First-principles data

Calculations on Cu2ZnSiTe2Se2 (space group C2) (at 300 K) with r2SCAN yield a cubic forces at classical thermal displacements percent of harmonic of 21, a four phonon percent of heat carrying phonons scattering of 12 and a tunnelling percent of conductivity of 1.
With r2SCAN+U, we obtain for spinel MnRh<sub>2</sub>O<sub>4</sub> (T/K = 300) a cubic forces at classical thermal displacements percent of harmonic of 15, a four phonon percent of heat carrying phonons scattering of 6 and a tunnelling percent of conductivity of 1.
With r2SCAN, we obtain for half-Heusler YNiBi (space group F-43m) (at 300 K) a cubic forces at classical thermal displacements percent of harmonic of 15, a four phonon percent of heat carrying phonons scattering of 6 and a tunnelling percent of conductivity of 1.
With r2SCAN, we obtain for Cu<sub>2</sub>MgO<sub>4</sub> (space group I4<sub>1</sub>/a) (T/K = 600) a cubic forces at classical thermal displacements percent of harmonic of 20, a four phonon percent of heat carrying phonons scattering of 22 and a tunnelling percent of conductivity of 21.
With r2SCAN+U, we obtain for Ba<sub>2</sub>Mn<sub>2</sub>O<sub>5</sub> (space group Pbam) (T/K = 600) a cubic forces at classical thermal displacements percent of harmonic of 22, a four phonon percent of heat carrying phonons scattering of 7 and a tunnelling percent of conductivity of 14.
With r2SCAN, we obtain for X2 phase yttrium orthosilicate (T/K = 600) a cubic forces at classical thermal displacements percent of harmonic of 19, a four phonon percent of heat carrying phonons scattering of 14 and a tunnelling percent of conductivity of 32.
With r2SCAN, we obtain for AlIrF<sub>6</sub> (space group R-3) (T/K = 300) a cubic forces at classical thermal displacements percent of harmonic of 16, a four phonon percent of heat carrying phonons scattering of 6 and a tunnelling percent of conductivity of 2.
With r2SCAN, we obtain for SrMg<sub>2</sub>Ga<sub>2</sub>N<sub>4</sub> (space group Cm) (T/K = 300) a cubic forces at classical thermal displacements percent of harmonic of 16, a four phonon percent of heat carrying phonons scattering of 7 and a tunnelling percent of conductivity of 2.
With r2SCAN, we obtain for K<sub>2</sub>PdC<sub>2</sub> (space group P-3m1) (T/K = 300) a cubic forces at classical thermal displacements percent of harmonic of 20.
Calculations on Ni2Sc2O7 (space group Fd-3m) (at 300 K) with r2SCAN+U yield a cubic forces at classical thermal displacements percent of harmonic of 12, a four phonon percent of heat carrying phonons scattering of 7 and a tunnelling percent of conductivity of 7.
With r2SCAN+rVV10, we obtain for LaCuSe2 (space group P21/c) (at 300 K) a cubic forces at classical thermal displacements percent of harmonic of 23, a four phonon percent of heat carrying phonons scattering of 19 and a tunnelling percent of conductivity of 31.
With r2SCAN, we obtain for BiB<sub>2</sub>O<sub>4</sub>(OH) (space group P3<sub>1</sub>) (T/K = 300) a cubic forces at classical thermal displacements percent of harmonic of 12, a four phonon percent of heat carrying phonons scattering of 16 and a tunnelling percent of conductivity of 37.
With r2SCAN+rVV10, we obtain for Ba2Ca2P2O (space group I4/mmm) (at 600 K) a cubic forces at classical thermal displacements percent of harmonic of 22, a four phonon percent of heat carrying phonons scattering of 16 and a tunnelling percent of conductivity of 9.
Calculations on Ta<sub>2</sub>Co (space group I4/mcm) (T/K = 600) with r2SCAN yield a cubic forces at classical thermal displacements percent of harmonic of 16, a four phonon percent of heat carrying phonons scattering of 9 and a tunnelling percent of conductivity of 1.
Calculations on luzonite-type In<sub>0.75</sub>Ga<sub>0.25</sub>As (space group P-43m) (T/K = 600) with r2SCAN+rVV10 yield a cubic forces at classical thermal displacements percent of harmonic of 25, a four phonon percent of heat carrying phonons scattering of 25 and a tunnelling percent of conductivity of 2.
Calculations on BiCu2O2(PO4) (space group Pnma) (at 600 K) with r2SCAN yield a cubic forces at classical thermal displacements percent of harmonic of 21, a four phonon percent of heat carrying phonons scattering of 27 and a tunnelling percent of conductivity of 38.